First-principles data

At the r²SCAN level, Ca4MgPt (space group F-43m) shows an avg. Bader vol. (Ca) of 19.6 Å^3, an avg. Bader vol. (Mg) of 53.4 Å^3 and an avg. Bader vol. (Pt) of 54.4 Å^3.

At the r2SCAN+rVV10 level, ordered Mg0.25Cd0.75Te (space group I-42m) shows a phonon free energy F_ph(50 K) of 20 meV atom⁻¹, a phonon free energy F_ph(100 K) of 12 meV atom⁻¹, a phonon free energy F_ph(200 K) of -18 meV atom⁻¹, a phonon free energy F_ph(298 K) of -60 meV atom⁻¹, a phonon free energy F_ph(600 K) of -231 meV atom⁻¹ and a phonon free energy F_ph(1000 K) of -517 meV atom⁻¹.

According to r²SCAN, Y2Ru3Ga (space group P63/mmc) has an average volume per atom of 18 A^3/atom.

According to r²SCAN, BaNb2As2 (space group I4/mmm) has a Ba 5d projected DOS at the Fermi level (states/eV per Ba atom) of 0.11, a Nb 4d projected DOS at the Fermi level (states/eV per Nb atom) of 0.81, an As 4s projected DOS at the Fermi level (states/eV per As atom) of 0.019 and an As 4p projected DOS at the Fermi level (states/eV per As atom) of 0.18.

According to r²SCAN, Ta5Mo3 (space group P2/m) has a single-crystal elastic constant C46 of 24.0 GPa.

According to r²SCAN, CrTa17N9 (space group P1) has a rigidity modulus of 157 GPa and a Young's modulus E of 398 GPa.

According to r2SCAN+rVV10 shifted to the HSE06 gap, Na2AgCdBr6 (space group P1) has a static refractive index n(0) of 2.38, an ion-clamped dielectric constant of 5.67, an index of refraction at 589 nm of 1.92, a Δn(λ → ∞) of 0.611, a refractive-index anisotropy at 589 nm of 0.336 and an absorption threshold for vertical transitions at α = 1 μm⁻¹ of 1.06 eV.

According to HSE06, Y8GeTe3Se3 (space group R-3m) has a calculated band gap E_g of 0.0 eV.

According to HSE06, ordered Ba0.5Sr0.5SnS3 (space group Amm2) has a calculated lowest direct band-gap energy E_dir of 0.935 eV.

At the GGA-PBEsol level, Ti6VAl5 (space group P2/m) shows an average volume per atom of 16 A^3/atom.

At the r²SCAN level, BaSr4Au2O8 (space group I4/mmm) shows a phonon free energy F_ph(50 K) of 48 meV atom⁻¹, a phonon free energy F_ph(100 K) of 46 meV atom⁻¹, a phonon free energy F_ph(200 K) of 31 meV atom⁻¹, a phonon free energy F_ph(298 K) of 8 meV atom⁻¹, a phonon free energy F_ph(600 K) of -103 meV atom⁻¹ and a phonon free energy F_ph(1000 K) of -308 meV atom⁻¹.

At the r²SCAN level, GdCd3 (space group P63/mmc) shows a magnetic moment per atom of 0.0 μB/atom.

According to HSE06 on a learned potential's paths, Zn migration by the interstitial mechanism in Ba3ZnSb2O9 (space group P63/mmc) (charge: 2, path: the easiest) has a diffusion barrier of 0.28 eV.

At the r2SCAN+rVV10 level, Rb3SbCl6 (space group P21/c) shows an electron occupation of the 4p subshell per rubidium atom of 6.0, an occupied Rb 4p band center relative to the valence band maximum of -9.53 eV, an electron occupation of the 5s subshell per antimony atom of 2.0, an occupied Sb 5s band center relative to the valence band maximum of -6.87 eV, an electron occupation of the 5p subshell per antimony atom of 1.9 and an electron occupation of the 3p subshell per chlorine atom of 5.6.

At the r2SCAN + SOC level, electrons in β-Cd3TeO6 shows a Seebeck coefficient S at T = 900 K and doping concentration 1e+18 cm⁻³ of -458 μV/K, a Seebeck coefficient S at T = 900 K and doping concentration 1e+19 cm⁻³ of -264 μV/K and a Seebeck coefficient S at T = 900 K and doping concentration 1e+20 cm⁻³ of -102 μV/K.

At the r2SCAN+rVV10 level, HgCd2Te3 (space group Cmc21) shows a single-crystal elastic constant C11 of 60.5 GPa, a single-crystal elastic constant C12 of 36.3 GPa, a single-crystal elastic constant C13 of 29.1 GPa, a single-crystal elastic constant C22 of 60.5 GPa, a single-crystal elastic constant C23 of 29.2 GPa and a single-crystal elastic constant C33 of 72.8 GPa.

According to r²SCAN, TiP2S6 (space group Fdd2) has a K/G of 1.97, a longitudinal elastic wave velocity (v_l) of 3.29 km s⁻¹, a v_t of 1.81 km s⁻¹, a v_m of 2.02 km s⁻¹, a Debye temperature θ_D of 202 K and a glass limit of κ_lat of 0.43 W m-1 K-1.

According to r2SCAN+rVV10, Nb2Te3SeI4 (space group P1) has an average volume per atom of 33 A^3/atom.

At the TM level, the (010) surface of Ru3CuAl6 (space group Amm2) (8.7 Å film) shows a density of states within about 0.2 eV of the Fermi energy of 0.419 states/eV per atom.

According to r²SCAN, Cu4Au3 (space group Immm) has a σ_abs/V for a small spherical nanoparticle in water at λ = 400–700 nm of 29 μm²/μm³ and a σ_abs/V for a small spherical nanoparticle in water at λ = 700–1350 nm of 1.7 μm²/μm³.

According to r²SCAN, RhIr2InB (space group P4/mmm) has a Rh quadrupolar asymmetry parameter η_Q of 0.00, an In-site V_zz of -1.43 ×10²¹ V/m², an In quadrupolar asymmetry parameter η_Q of 0.00, an absolute value of eQV_zz/h at the indium nucleus of 26.7 MHz and a highest pure quadrupole resonance frequency of indium of 4.45 MHz.

At the r²SCAN level, Pt2CuB (space group Cmcm) shows a minimum platinum–boron bond distance d_min of 2.17 angstrom and a minimum copper–boron bond distance d_min of 2.19 angstrom.

According to GGA-PBEsol, LiCe2RuO6 (space group C2/m) has a heat of formation of -2.6 eV/atom.

At the r²SCAN level, SrCaSn (space group Pnma) shows a rigidity modulus of 21.7 GPa, a Young's modulus E of 53.1 GPa, a Poisson's ratio (μ) of 0.23, a calculated density of 3.90 g/cc, a hydrostatic bulk modulus of 31.9 GPa and a universal elastic anisotropy (A_U) of 0.22.